Simulation summary

[PET-OMat-S (machine-learned potential)] hexagonal CsVCl3: conventional cell volume = 297.8 Å³, number of atoms in the cell = 10, volume per atom = 29.78 Å³
[DFT-r2SCAN] Ti6IrZn5 (Cmmm): cell volume V (24 atoms) = 362.6 Å³, volume per atom = 15.11 Å³
[DFT-r2SCAN] olivine-type Mg2GeS4: unit cell volume = 576.8 Å³, number of formula units Z = 4
[rVV10] Hf2SnSSe5 (Cm): cell volume V (Z = 2) = 465.9 Å³, volume per atom = 25.88 Å³
[r2SCAN+rVV10] SrCaTe2 (R-3m): unit cell volume (hexagonal axes) = 413.2 Å³, number of atoms in the cell = 12
[DFT-PBE] K2CrSe2 (Immm): volume of the unit cell = 289.0 Å³, number of formula units Z = 2, volume per atom = 28.90 Å³
[PET-OMat-S (machine-learned potential)] PtNiGe2 (Pmn21): unit cell volume = 123.7 Å³, number of atoms in the cell = 8
[DFT-HSE06] Hf3Sn (Pm-3n): unit-cell volume (Z = 2) = 174.5 Å³, volume per atom = 21.81 Å³
[revPBE] L12 Ni3Pt (Pm-3m): cell volume V = 50.01 Å³, number of atoms in the cell = 4
[r2SCAN+U] FeTi5Sn2O16 (C2/m): cell volume (48 atoms) = 520.8 Å³, volume per atom = 10.85 Å³
[DFT-PBE] alpha-GaPO4 (P3121): unit cell volume (18 atoms) = 244.7 Å³, volume per atom = 13.59 Å³
[vdW-DF3-opt1] Ti2SnS4Te2 (Cm): conventional cell volume = 426.4 Å³, number of atoms in the cell = 18
[DFT-PBEsol] Y2Ni2BiSb (R3m): unit cell volume (hexagonal axes, 18 atoms) = 380.5 Å³, volume per atom = 21.14 Å³
[r2SCAN+rVV10] LaY3O6 (Ia-3): cell volume = 1250 Å³, number of formula units Z = 8
[PET-OMat-S (machine-learned potential)] Ni6AuAg3InSn (P3m1): unit cell volume = 195.6 Å³, number of atoms in the cell = 12
[DFT-r2SCAN] K2Np4O13 (I4/mmm): unit cell volume (38 atoms) = 581.4 Å³, volume per atom = 15.30 Å³
[DFT-PBEsol] LaCl3 (Fm-3m): conventional cell volume = 342.6 Å³, number of formula units Z = 4
[DFT-HSE06] ordered Mg0.2Hg0.8Se0.4Te0.6 (I-4m2): unit cell volume (20 atoms) = 643.6 Å³
[DFT-r2SCAN] Cs2Sr2(CO3)3 (I213): volume of the conventional unit cell = 1018 Å³, number of formula units Z = 4, volume per atom = 15.90 Å³
[GFN1-xTB (tight binding)] ordered Si0.5Sn0.5 (P63mc): unit cell volume (4 atoms) = 110.0 Å³
[DFT-r2SCAN] Rb2KAl3F12 (R-3m): volume of the conventional unit cell (hexagonal axes) = 770.0 Å³, number of atoms in the cell = 54
[DFT-r2SCAN] SrGaSn (P63/mmc): unit cell volume (Z = 4) = 341.2 Å³
[DFT-HSE06] FrCuO2 (Cmcm): volume of the conventional unit cell = 370.1 Å³, number of atoms in the cell = 16
[DFT-r2SCAN] YAlH3F9 (R3): unit cell volume (hexagonal axes) = 499.4 Å³, number of atoms in the cell = 42
[r2SCAN+rVV10] Ba3Au2Bi2 (C2/m): volume of the unit cell (Z = 2) = 492.7 Å³
[DFT-PBE] LaCdTl (P63mc): unit cell volume (6 atoms) = 174.0 Å³
[PET-OMAD-S (machine-learned potential)] β1-Ni3Si: unit cell volume = 41.49 Å³, number of atoms in the cell = 4
[DFT-PBE] TiSe (P-6m2): unit cell volume = 34.50 Å³, number of formula units Z = 1
[r2SCAN+D3(BJ)] V2SnPt2Te10 (Cm): unit cell volume = 806.6 Å³, number of formula units Z = 2
[DFT-PBEsol] SrLaAsS (R3m): unit cell volume (hexagonal axes, Z = 3) = 334.8 Å³
[HSEsol] Ag3SbO4 (P4122): cell volume (Z = 4) = 433.9 Å³
[DFT-r2SCAN] D022 NbAl3: unit cell volume (8 atoms) = 126.2 Å³